Calculated properties

formula	symmetry	theory	result
Pd₂TlF₈	C2/c	r2SCAN	E_above_hull 99 meV per atom; cohesive energy of the solid 3.13 eV per atom; DOS at the Fermi level 0.20 per eV per atom; bare linear specific-heat coefficient γb 5.2 mJ/(mol K²); calculated density 5.53 g/cm³; formation energy with SOC -1.546 eV per atom
IrRb₂Br₅Cl	I4mm	r²SCAN+rVV10	E_above_hull 3 meV per atom; cohesive energy of the solid 3.18 eV per atom; DOS at the Fermi level 0.61 per eV per atom; bare linear specific-heat coefficient γb 12.87 mJ/(mol K²); calculated density 4.98 g/cm³; formation energy with SOC -1.202 eV per atom
Ag4Au2Sn	C2/m	r2SCAN	E_above_hull 78 meV per atom; cohesive energy of the solid 3.08 eV per atom; DOS at the Fermi level 0.21 per eV per atom; bare linear specific-heat coefficient γb 3.50 mJ/(mol K²); calculated density 11.99 g/cm³; formation energy with SOC 0.010 eV per atom
Ir₃Ru₃W₂	Pm	r2SCAN	E_above_hull 0.0 meV per atom; cohesive energy of the solid 7.33 eV per atom; DOS at the Fermi level 0.41 per eV per atom; bare linear specific-heat coefficient γb 7.76 mJ/(mol K²); calculated density 18.23 g/cm³; formation energy with SOC -0.302 eV per atom
NaTlRhF6	P42nm	r2SCAN	E_above_hull 68 meV per atom; cohesive energy of the solid 3.65 eV per atom; DOS at the Fermi level 0.29 per eV per atom; bare linear specific-heat coefficient γb 6.12 mJ/(mol K²); calculated density 5.30 g/cm³; formation energy with SOC -2.093 eV per atom
Zn₂Ni₂Ca₃As₄	P3̄m1	r2SCAN	E_above_hull 45 meV per atom; cohesive energy of the solid 3.58 eV per atom; DOS at the Fermi level 0.37 per eV per atom; bare linear specific-heat coefficient γb 9.7 mJ/(mol K²); calculated density 5.07 g/cm³
Rh2Ir9Pt	P4/mmm	r2SCAN	E_above_hull 42 meV per atom; cohesive energy of the solid 6.70 eV per atom; DOS at the Fermi level 1.07 per eV per atom; bare linear specific-heat coefficient γb 30.2 mJ/(mol K²); calculated density 20.76 g/cm³; formation energy with SOC 0.013 eV per atom
CaGeSi	R3m	r2SCAN	E_above_hull 20 meV per atom; cohesive energy of the solid 4.03 eV per atom; DOS at the Fermi level 0.17 per eV per atom; bare linear specific-heat coefficient γb 1.20 mJ/(mol K²); calculated density 3.37 g/cm³
FeNbGe	P6̄2m	r2SCAN	E_above_hull 19 meV per atom; cohesive energy of the solid 5.34 eV per atom; DOS at the Fermi level 0.52 per eV per atom; bare linear specific-heat coefficient γb 3.66 mJ/(mol K²); calculated density 8.36 g/cm³
orthorhombic MnFeP	Pnma	r2SCAN	E_above_hull 36 meV per atom; cohesive energy of the solid 4.26 eV per atom; DOS at the Fermi level 0.19 per eV per atom; bare linear specific-heat coefficient γb 1.35 mJ/(mol K²); calculated density 6.78 g/cm³
K2TlCu2Cl6	P-1	r²SCAN+rVV10	E_above_hull 47 meV per atom; cohesive energy of the solid 3.21 eV per atom; DOS at the Fermi level 0.43 per eV per atom; bare linear specific-heat coefficient γb 11.0 mJ/(mol K²); calculated density 3.45 g/cm³; formation energy with SOC -1.343 eV per atom
CrV₈	I4/mmm	r2SCAN	E_above_hull 10 meV per atom; cohesive energy of the solid 4.53 eV per atom; DOS at the Fermi level 1.27 per eV per atom; bare linear specific-heat coefficient γb 27.00 mJ/(mol K²); calculated density 6.45 g/cm³
SrMg3In2	C2/m	r2SCAN	E_above_hull 18 meV per atom; cohesive energy of the solid 2.25 eV per atom; DOS at the Fermi level 0.37 per eV per atom; bare linear specific-heat coefficient γb 5.28 mJ/(mol K²); calculated density 3.93 g/cm³
La2Mg4FePt	Amm2	r2SCAN	E_above_hull 115 meV per atom; cohesive energy of the solid 3.45 eV per atom; DOS at the Fermi level 0.50 per eV per atom; bare linear specific-heat coefficient γb 9.44 mJ/(mol K²); calculated density 5.50 g/cm³; formation energy with SOC -0.313 eV per atom
Hf₃CPN	P3̄m1	r2SCAN	E_above_hull 112 meV per atom; cohesive energy of the solid 7.22 eV per atom; DOS at the Fermi level 0.24 per eV per atom; bare linear specific-heat coefficient γb 3.42 mJ/(mol K²); calculated density 11.81 g/cm³; formation energy with SOC -1.410 eV per atom
Ti2Rh3Ga	P-3m1	r2SCAN	E_above_hull 48 meV per atom; cohesive energy of the solid 5.61 eV per atom; DOS at the Fermi level 0.87 per eV per atom; bare linear specific-heat coefficient γb 12.30 mJ/(mol K²); calculated density 9.18 g/cm³